Calculated properties

Crystal	Space group	Case	Method	Remark	Result
Pd5AgSi	P4/mmm	Ni substituting for Pd (12-fold site), 1 in 20	DFT (PBEsol)	-	D(E) averaged from about 0.4 eV below to about 0.4 eV above E$_F$ 0.678 states/eV per atom
GdAg$_4$Cd(110)	#216	-	r2SCAN meta-GGA	-	surface energy 1.06 J m-2
ZnSe–Al$_x$Ga$_{1-x}$As (x = 0.4375) heterointerface, (110) orientation, at the in-plane lattice constant of GaAs	-	-	HSE06 + spin-orbit coupling	this method failed a lab check: barrier for electrons	conduction band discontinuity ΔE$_c$ (positive if higher in the second layer) 0.381 eV
MgZnTe$_2$	#115	$\mathrm{Mg_{Zn}}$, in the growth that favours it most	r²SCAN+rVV10 with HSE06 band edges	-	formation energy (E$_F$ = E$_g$/2) -0.05 eV
Ba$_2$InO$_3$I	#129	-	r²SCAN shifted to the HSE06 gap + spin-orbit coupling	-	computed optical absorption onset relative to E$_g$ 0.31 eV; direct absorption onset at α = 10 μm⁻¹ 4.36 eV; direct optical absorption coefficient α at λ = 589 nm 0.00 per μm; ideal solar cell efficiency for a 0.5 μm thick absorber with direct absorption only 5.6 %
La$_2$Ti$_2$SiO$_9$	#12	$\mathrm{Mg_{La}}$, site 4i at 0.11 0 0.69	DD-RSH-CAM	further charges may be stable	E(0/-) - E$_{VBM}$ 1.65 eV; E$_{CBM}$ - E(0/-) 3.89 eV
Nb$_5$Co	#65	-	r2SCAN meta-GGA	-	total magnetic moment per atom 0.14 μ_B/atom
Fd-3m C(100) on I-42d MgSiAs2(001)	-	-	r²SCAN+rVV10	-	shortest nearest-neighbour distance across the interface 1.90 Å
YRu$_2$Ga$_3$	#63	-	r2SCAN meta-GGA	-	ε$_2$^inter(3 eV) 7.2; ε$_2$^inter(5 eV) 8.3
Ca$_3$AlN$_3$(001)	#14	outermost layer Ca, subsurface N, from the bulk band edges	HSE06 hybrid DFT	-	surface ionization potential (IP) 3.05 eV
Pt2Li	Fd-3m	-	DFT-LDA	-	D(E) averaged from about 0.2 eV below to about 0.2 eV above E$_F$ 0.376 states/eV per atom
CoIr$_2$In$_3$	#164	on the lattice of CoNi2In3	MS1	-	total magnetic moment per atom 0.23 μ_B/atom
BaCoZnP	#129	-	r²SCAN+rVV10	-	zz component of the Ba electric-field-gradient tensor in its principal axis system -15.9 ×10²¹ V/m²; quadrupole asymmetry parameter for barium 0.00; size of the Ba NMR quadrupolar coupling C$_Q$ 90.8 MHz; highest Ba NQR frequency 45.4 MHz; zz component of the Co electric-field-gradient tensor in its principal axis system -1.75 ×10²¹ V/m²; quadrupole asymmetry parameter for cobalt 0.00
Cu3Au(111) on SrO(001) (rock salt structure)	-	-	r²SCAN+rVV10	-	equilibrium interface separation d$_{eq}$ 2.80 Å
CuScHfS$_4$	#74	$\mathrm{Mg_{Cu}}$	r²SCAN with HSE06 band edges	further charges may be stable	E(+/0) - E$_{VBM}$ 0.89 eV; E$_{CBM}$ - E(+/0) 0.01 eV
Mg$_2$Cr$_2$O$_7$	#12	-	r²SCAN+U	-	Pugh's ratio B/G 2.28; longitudinal wave velocity 7.67 km s⁻¹; transverse acoustic velocity 4.04 km s⁻¹; average sound velocity 4.51 km s⁻¹; T$_D$ 592 K; minimum lattice thermal conductivity 1.7 W/(m·K)
Tl$_4$NpO$_5$	#87	-	r²SCAN+U	-	Bader volume averaged over Tl sites 27.6 Å^3; Bader volume averaged over Np sites 13.8 Å^3; Bader volume averaged over O sites 14.0 Å^3
CoPt$_2$O$_6$	#162	-	r²SCAN+U	-	size of the O NMR quadrupolar coupling C$_Q$ 5.92 MHz; highest O NQR frequency 1.74 MHz
C$_{17}$H$_{16}$ClNO$_2$	#2	-	r²SCAN+rVV10	-	valence-band separation E$_{v1}$ − E$_{v2}$ 0.01 eV
CaPtAl(10$\bar{1}$0)	#189	5.9 Å film	r2SCAN meta-GGA	doubtful	D(E) averaged from about 0.2 eV below to about 0.2 eV above E$_F$ 0.280 states/eV per atom
LaSn$_3$ in contact with AlAs(110)	-	-	r2SCAN meta-GGA	-	specific interface energy γ$_i$ 0.48 J m-2
In$_3$Al$_2$AsSb$_4$	#160	-	DFT (PBEsol)	-	cell volume per atom 31.0 Å^3/atom
ZrPt$_5$Al	#123	-	r2SCAN meta-GGA	-	ε$_2$^inter(0.5 eV) 3.8; ε$_2$^inter(0.75 eV) 11; ε$_2$^inter(1 eV) 13; ε$_2$^inter(1.25 eV) 15; ε$_2$^inter(1.5 eV) 18; ε$_2$^inter(2 eV) 43
BeMnF$_6$	#9	-	r2SCAN meta-GGA	the magnetic order is undecided	E(lowest non-FM order) − E(FM) 0.0 meV per magnetic atom
LaYAg$_4$	#65	-	r2SCAN meta-GGA	-	free-carrier plasma frequency 3.82 eV; rms Fermi velocity ⟨v_F²⟩^(1/2) 5.37 ×10⁵ m/s; λ × ρ$_0$ 19.3 ×10⁻¹⁶ Ω m²; lowest free-carrier plasma energy 3.55 eV; max. plasma freq. 4.16 eV; product of bulk resistivity and mean free path (ρ$_{0λ}$) along the optimal axis 17.3 ×10⁻¹⁶ Ω m²
CuScGeS$_4$	#82	-	DFT-LDA	-	harmonic mean of the directional hole effective masses 2.248 mₑ
ThTi$_2$O$_6$	#15	-	r2SCAN meta-GGA	-	Fröhlich polaron constant α of conduction electrons 4.79; polaron binding energy for electrons 390 meV; ⟨ħω_LO⟩ 77 meV
MgMn$_5$Ti(PO$_4$)$_6$	#1	-	r²SCAN+U	-	O 2p PDOS per atom integrated over occupied states 5.1; mean energy of the filled oxygen 2p states measured from the valence band edge -4.00 eV
K$_2$CdCl$_3$F	#71	-	r²SCAN+rVV10	-	convex hull distance ΔE$_{hull}$ 35 meV per atom; energy of cohesion 3.29 eV/atom; D$_{calc}$ 2.95 g cm⁻³
ZnPS3 on In2Se3-oct	-	-	HSE06 with r²SCAN's spin-orbit shift	-	computed band gap of the bottom layer 1.50 eV; computed band gap of the top layer 3.43 eV
Sn(IO$_3$)$_4$	#2	at 300 K	r²SCAN+rVV10	-	phononic part of the thermal conductivity for heat flow along the crystallographic a axis 2.0 W/(m·K); κ$_L$ along b 1.6 W/(m·K); lattice thermal conductivity along [001] 1.9 W/(m·K)
Fr$_2$TeO$_2$F$_4$	#12	-	r²SCAN + spin-orbit coupling	-	spin splitting of the valence band 0.00 meV; linear spin-splitting coefficient for holes 0.00 eV Å; energy separation of the spin-split conduction bands 0.00 meV; conduction-band spin-splitting coefficient α 0.00 eV Å